Simulation summary

Formula	Symmetry	Method	Result
La2PdAl6Si4	R-3m, rhombohedral	DFT (r2SCAN)	⟨q_Bader⟩(La) 1.45 e; ⟨q_Bader⟩(Pd) -3.72 e; ⟨q_Bader⟩(Al) 1.75 e; ⟨q_Bader⟩(Si) -2.42 e
CsAu3Si	C2/m, monoclinic	DFT (r2SCAN)	⟨q_Bader⟩(Cs) 0.79 e; ⟨q_Bader⟩(Au) -0.56 e; ⟨q_Bader⟩(Si) 0.90 e
Ti13Co8Al9	R3m	DFT (r2SCAN)	⟨q_Bader⟩(Ti) 1.14 e; ⟨q_Bader⟩(Co) -2.97 e; ⟨q_Bader⟩(Al) 0.99 e
Zr6Pt2P	P-62m, hexagonal	DFT (r2SCAN)	⟨q_Bader⟩(Zr) 1.18 e; ⟨q_Bader⟩(Pt) -2.38 e; ⟨q_Bader⟩(P) -2.29 e
KRu2O6	P-31m, trigonal	DFT (r2SCAN)	⟨q_Bader⟩(K) 0.90 e; ⟨q_Bader⟩(Ru) 2.17 e; ⟨q_Bader⟩(O) -0.87 e
CaMgRh	Pnma, orthorhombic	DFT (r2SCAN)	⟨q_Bader⟩(Ca) 1.29 e; ⟨q_Bader⟩(Mg) 1.37 e; ⟨q_Bader⟩(Rh) -2.67 e
Zr3CuZn3	Imm2, orthorhombic	DFT (r2SCAN)	⟨q_Bader⟩(Zr) 1.19 e; ⟨q_Bader⟩(Cu) -0.89 e; ⟨q_Bader⟩(Zn) -0.89 e
C16H20FeN14S2	P-1, triclinic	r2SCAN+rVV10	⟨q_Bader⟩(Fe) 1.35 e; ⟨q_Bader⟩(C) 0.68 e; ⟨q_Bader⟩(N) -1.03 e; ⟨q_Bader⟩(H) 0.10 e; ⟨q_Bader⟩(S) 0.13 e
HfNb3C4	Cmmm, orthorhombic	DFT (r2SCAN)	⟨q_Bader⟩(Hf) 2.03 e; ⟨q_Bader⟩(Nb) 1.86 e; ⟨q_Bader⟩(C) -1.90 e
La2MgIr3Sb4	P-4m2, tetragonal	DFT (r2SCAN)	⟨q_Bader⟩(La) 1.59 e; ⟨q_Bader⟩(Mg) 1.58 e; ⟨q_Bader⟩(Ir) -1.34 e; ⟨q_Bader⟩(Sb) -0.18 e
La2Rh4InGe3	P-4m2, tetragonal	DFT (r2SCAN)	⟨q_Bader⟩(La) 1.60 e; ⟨q_Bader⟩(Rh) -0.84 e; ⟨q_Bader⟩(In) 0.37 e; ⟨q_Bader⟩(Ge) -0.07 e
C18H18Br2O10	P-1, triclinic	r2SCAN+rVV10	⟨q_Bader⟩(C) 0.42 e; ⟨q_Bader⟩(H) 0.26 e; ⟨q_Bader⟩(O) -1.21 e; ⟨q_Bader⟩(Br) -0.07 e
Ba2HgWO6	C2/m, monoclinic	DFT (r2SCAN)	⟨q_Bader⟩(Ba) 1.62 e; ⟨q_Bader⟩(Hg) 1.10 e; ⟨q_Bader⟩(W) 3.10 e; ⟨q_Bader⟩(O) -1.24 e
CaCu4Ge	F-43m, cubic	DFT (r2SCAN)	⟨q_Bader⟩(Ca) 1.32 e; ⟨q_Bader⟩(Cu) -0.20 e; ⟨q_Bader⟩(Ge) -0.51 e
La2RhAuZn	P21/m, monoclinic	DFT (r2SCAN)	⟨q_Bader⟩(La) 1.38 e; ⟨q_Bader⟩(Rh) -1.31 e; ⟨q_Bader⟩(Au) -1.42 e; ⟨q_Bader⟩(Zn) -0.03 e
Cu14ZnGa	Amm2, orthorhombic	DFT (r2SCAN)	⟨q_Bader⟩(Cu) -0.03 e; ⟨q_Bader⟩(Zn) 0.19 e; ⟨q_Bader⟩(Ga) 0.20 e
ScZn4Ga2	Cmmm	DFT (r2SCAN)	⟨q_Bader⟩(Sc) 1.53 e; ⟨q_Bader⟩(Zn) -0.05 e; ⟨q_Bader⟩(Ga) -0.67 e
Sr5Ca2Zn2	Cmce	DFT (r2SCAN)	⟨q_Bader⟩(Sr) 0.92 e; ⟨q_Bader⟩(Ca) -0.75 e; ⟨q_Bader⟩(Zn) -1.54 e
TlGa3I4	Cmmm, orthorhombic	r2SCAN+rVV10	⟨q_Bader⟩(Tl) 0.55 e; ⟨q_Bader⟩(Ga) 0.56 e; ⟨q_Bader⟩(I) -0.56 e
CrCo2Ir	Cmcm, orthorhombic	DFT (r2SCAN)	⟨q_Bader⟩(Cr) 0.90 e; ⟨q_Bader⟩(Co) 0.06 e; ⟨q_Bader⟩(Ir) -1.03 e
Sr4Au5Ge3	Cm, monoclinic	DFT (r2SCAN)	⟨q_Bader⟩(Sr) 1.42 e; ⟨q_Bader⟩(Au) -0.90 e; ⟨q_Bader⟩(Ge) -0.39 e
Sc3Ir2Ga	P4/mmm	DFT (r2SCAN)	⟨q_Bader⟩(Sc) 1.58 e; ⟨q_Bader⟩(Ir) -1.80 e; ⟨q_Bader⟩(Ga) -1.14 e
Cs2TiCu2Po4	C222, orthorhombic	r2SCAN+rVV10	⟨q_Bader⟩(Cs) 0.74 e; ⟨q_Bader⟩(Ti) 1.39 e; ⟨q_Bader⟩(Cu) 0.08 e; ⟨q_Bader⟩(Po) -0.76 e
AgHfGe2O7	C2, monoclinic	DFT (r2SCAN)	⟨q_Bader⟩(Ag) 1.08 e; ⟨q_Bader⟩(Hf) 2.78 e; ⟨q_Bader⟩(Ge) 2.52 e; ⟨q_Bader⟩(O) -1.27 e